Within LDA, ScAgO2 (P63/mmc) is found to have a unit cell volume of 104.2 Å³ and a number of atoms in the cell of 8.
Cd3Hg2Se3S2 (Cm) was studied in PBEsol, where its cell volume equals 542.2 Å³, its number of formula units Z equals 2 and its volume per atom equals 27.11 Å³.
Au4SnSiS6 (Cm) was studied in HISS (remark: doubtful: it relaxed to a cell whose proportions differ from the given one's by over 8%), where its volume of the conventional unit cell equals 665.8 Å³, its number of formula units Z equals 2 and its volume per atom equals 27.74 Å³.
Fe3C-type Pt3Si was studied in r2SCAN, where its cell volume V (16 atoms) equals 237.3 Å³ and its volume per atom equals 14.83 Å³.
Within r2SCAN+U, Fe2GeO5 (P-1) is found to have a unit cell volume (32 atoms) of 354.2 Å³.
KNaF2 (R-3m) was studied in CHGNet 0.3.0+D3(BJ) (machine-learned potential), where its unit cell volume (hexagonal axes, 12 atoms) equals 188.1 Å³.
Pd5In3 (Pbam) was studied in r2SCAN, where its unit cell volume (16 atoms) equals 267.5 Å³ and its volume per atom equals 16.72 Å³.
Within r2SCAN, K2AgInBr6 (Fm-3m) is found to have a cell volume V of 1310 Å³, a number of atoms in the cell of 40 and a volume per atom of 32.74 Å³.
LuAuSn (P63mc) was studied in r2SCAN, where its unit cell volume (12 atoms) equals 282.2 Å³.
Within r2SCAN+D3(BJ)-ATM, KIrS2 (R-3m) is found to have a unit cell volume (hexagonal axes) of 236.2 Å³, a number of formula units Z of 3 and a volume per atom of 19.68 Å³.
Within PET-OMat-S (machine-learned potential), MoWO5 (I4mm) is found to have a cell volume V (Z = 2) of 261.5 Å³ and a volume per atom of 18.68 Å³.
epsilon-nickel nitride was studied in r2SCAN, where its volume of the conventional unit cell (Z = 2) equals 76.79 Å³ and its volume per atom equals 9.599 Å³.
Within MACE-MPA-0 (machine-learned potential), TiWAgCu2 (I4mm) is found to have a volume of the conventional unit cell (Z = 2) of 149.1 Å³.
zinc blende ruthenium nitride was studied in r2SCAN, where its volume of the unit cell equals 92.64 Å³ and its number of formula units Z equals 4.
Within r2SCAN+SOC, palladium tetrachloride (PdCl4) (I4_1md) is found to have a volume of the conventional unit cell of 457.9 Å³ and a number of formula units Z of 4.
ZrSb (Cmcm) was studied in r2SCAN, where its conventional cell volume equals 570.7 Å³ and its number of atoms in the cell equals 24.